First-principles data

crystal, method, result
P6/mmm NdGa2(10-12) on P-4m2 Ga2AsP(100) [zincblende (110)], r²SCAN+rVV10, shortest nearest-neighbor distance across the interface 2.41 Å; dipole potential step across the interface -1.92 eV
film of orthorhombic MoGe₂(001) on monoclinic Zn₃Mo₂O₉(001), r²SCAN+rVV10, shortest nearest-neighbor distance across the interface 1.91 Å; dipole potential step across the interface -0.12 eV
film of rhombohedral RbIO₃(112̄0) on rhombohedral BiAlO₃(112̄0), r²SCAN+rVV10, shortest nearest-neighbor distance across the interface 1.93 Å
film of anti-ThCr2Si2-type Gd₂BiO₂(001) on α-SrTa₂O₆(100), r²SCAN+rVV10, shortest nearest-neighbor distance across the interface 2.39 Å; dipole potential step across the interface 0.79 eV
film of monoclinic MoO₂(010) on tetragonal BaHfN₂(001), r²SCAN+rVV10, shortest nearest-neighbor distance across the interface 2.65 Å; dipole potential step across the interface 3.83 eV
film of SiO₂(100) [P4₁2₁2] on cubic ZrO₂(110), r²SCAN+rVV10, shortest nearest-neighbor distance across the interface 1.62 Å
film of B1 HoS(100) on tetragonal WO₃(001), r²SCAN+rVV10, shortest nearest-neighbor distance across the interface 2.15 Å; dipole potential step across the interface -3.51 eV
film of cubic NiAl(110) on tetragonal CuGaTe₂(110), r²SCAN+rVV10, shortest nearest-neighbor distance across the interface 2.29 Å; dipole potential step across the interface 0.50 eV
film of fcc Ni(110) on hexagonal CdS(112̄0), r²SCAN+rVV10, shortest nearest-neighbor distance across the interface 2.23 Å; dipole potential step across the interface 0.03 eV
film of tetragonal Mo₂N(001) on tetragonal LaOF(001), r²SCAN+rVV10, shortest nearest-neighbor distance across the interface 2.15 Å; dipole potential step across the interface -0.07 eV
film of fcc Ni(100) on cubic Ge(100), r²SCAN+rVV10, shortest nearest-neighbor distance across the interface 2.25 Å; dipole potential step across the interface 0.41 eV
film of β-DyH₂(111) on cubic SrO(100), r²SCAN+rVV10, shortest nearest-neighbor distance across the interface 2.22 Å; dipole potential step across the interface 1.74 eV
film of tetragonal PrOI(001) on orthorhombic PdP₂O₆(010), r²SCAN+rVV10, shortest nearest-neighbor distance across the interface 3.02 Å
film of delafossite PtCoO₂(011̄2) on cubic BAs(110), r²SCAN+rVV10, shortest nearest-neighbor distance across the interface 1.47 Å; dipole potential step across the interface 0.379 eV
film of cubic YSe(100) on tetragonal NbAs(001), r²SCAN+rVV10, shortest nearest-neighbor distance across the interface 2.57 Å
film of rhombohedral PtTe(0001) on trigonal CaSb₂O₆(101̄1), r²SCAN+rVV10, shortest nearest-neighbor distance across the interface 2.90 Å; dipole potential step across the interface -0.84 eV